First-principles data

Task: estimate the PET-OMAD-S (machine-learned potential) result for fluorite-type Al$_{2}$Cu.
Answer: cell volume 188.0 Å³ and number of formula units Z 4

Q: What does PET-OMat-S (machine-learned potential) give for W2AlSi3 in P4mm?
A: The unit-cell volume (6 atoms) is 84.41 Å³.